Simulation summary

[HSE06] BaI4 (space group P21): computed band gap = 2.28 eV
[r2SCAN+rVV10, from the optical spectrum] KMg3Pt2 (space group P6/mmm, hexagonal): plasma energy of the free electrons = 5.14 eV